With r2SCAN+D3(BJ)-ATM, we obtain for L10 VPt a cell volume V of 27.84 Å³ and a number of atoms in the cell of 2.
Calculations on NbCuGe [P4/nmm] with r²SCAN yield a cell volume V of 88.32 Å³ and a number of formula units Z of 2.
Calculations on CoSc₃O₆ [R3] with r2SCAN+rVV10 yield a cell volume V (hexagonal axes, Z = 3) of 321.0 Å³.
With r2SCAN+D4, we obtain for In₃Al₄P₄As₃ [R3m] a cell volume V (hexagonal axes, Z = 3) of 986.7 Å³.
Calculations on alpha-lithium aluminium oxide [R3̄m] with SevenNet-0+D3(BJ) (machine-learned potential) yield a cell volume V (hexagonal axes, 12 atoms) of 96.12 Å³.
With AM05, we obtain for CsRb2Au3Sb2 [C2/m] a cell volume V (Z = 2) of 544.9 Å³ and a volume per atom of 34.06 Å³.
Calculations on VPSe₃ (vanadium phosphorus triselenide) [R3̄] with r2SCAN+rVV10 yield a cell volume V (hexagonal axes, Z = 6) of 668.7 Å³ and a volume per atom of 22.29 Å³.
Calculations on GaRhF₆ [R3̄] with HSE yield a cell volume V (hexagonal axes) of 290.9 Å³, a number of formula units Z of 3 and a volume per atom of 12.12 Å³.
With r²SCAN, we obtain for Rh7Zn [Fm-3m] a cell volume V (Z = 4) of 437.3 Å³ and a volume per atom of 13.67 Å³.
Calculations on Sn₃Ge₄Te₇ [C2/m] with GGA-PBE yield a cell volume V (28 atoms) of 822.0 Å³.
With r²SCAN, we obtain for BaCu8P4 [I4/m] a cell volume V of 394.7 Å³ and a number of atoms in the cell of 26.
Calculations on Zn2TaN3 [Cmc21] with r²SCAN yield a cell volume V of 301.9 Å³ and a number of formula units Z of 4.
Calculations on Tl6SeI4 [P4/mnc] with r2SCAN+rVV10 yield a cell volume V of 807.6 Å³, a number of formula units Z of 2 and a volume per atom of 36.71 Å³.
Calculations on Tm₃Fe₃Bi₄ [Fdd2] with GGA-PBE yield a cell volume V (Z = 8) of 1886 Å³ and a volume per atom of 23.57 Å³.
With r²SCAN, we obtain for BaCoN [Pnma] a cell volume V (Z = 12) of 731.2 Å³.
With r²SCAN, we obtain for CuSiSbS [R3m] a cell volume V (hexagonal axes, Z = 3) of 262.5 Å³.
With r²SCAN, we obtain for In4AlPAs4 [Imm2] a cell volume V of 533.2 Å³ and a number of atoms in the cell of 20.
With GGA-PBEsol, we obtain for Mo₂WMn₆Pt₃ [C2/m] a cell volume V (Z = 2) of 309.2 Å³.
Calculations on α-lithium iron(II) phosphate with r2SCAN0 yield a cell volume V of 285.0 Å³, a number of formula units Z of 4 and a volume per atom of 10.18 Å³.
With rVV10, we obtain for Zr₄Se₂TeS₅ [Cm] a cell volume V of 606.5 Å³, a number of formula units Z of 2 and a volume per atom of 25.27 Å³.
With HSE06+D3, we obtain for C₂H₆Hg [P2₁/c] a cell volume V (36 atoms) of 405.0 Å³.
Calculations on TiGeSn₂S₄Se₄ [P1] with DFT-LDA yield a cell volume V of 260.8 Å³ and a number of formula units Z of 1.
Calculations on Nb₂Zn₃Ga [R3̄m] with r²SCAN yield a cell volume V (hexagonal axes) of 267.5 Å³, a number of formula units Z of 3 and a volume per atom of 14.86 Å³.
With r²SCAN, we obtain for CaLa₂ZrO₆ [R3] a cell volume V (hexagonal axes, 30 atoms) of 449.8 Å³.
With r²SCAN, we obtain for PdSnGe [P4/nmm] a cell volume V of 115.3 Å³ and a number of formula units Z of 2.
With r²SCAN, we obtain for NdNiSb2 [P4/nmm] a cell volume V (Z = 2) of 188.7 Å³.
Calculations on Cr₇Si [Pm3̄] with GGA-PBEsol yield a cell volume V of 89.91 Å³ and a number of atoms in the cell of 8.
Calculations on As₂O₃ (arsenious oxide) [Pnn2] with r²SCAN yield a cell volume V (Z = 2) of 140.0 Å³.
With r²SCAN, we obtain for Hf₂MoCd [P4/mmm] a cell volume V (4 atoms) of 78.98 Å³.
Calculations on Ge2Al2Te5 [P-3m1] with rev-vdW-DF2 yield a cell volume V (9 atoms) of 244.5 Å³.
Calculations on Sn₂(PO₄)Cl (stannous chlorophosphate) [Ama2] with r²SCAN yield a cell volume V (Z = 4) of 571.5 Å³.
Calculations on Te (tellurium) [Pm3̄m] with GGA-PBE yield a cell volume V of 33.44 Å³ and a number of atoms in the cell of 1.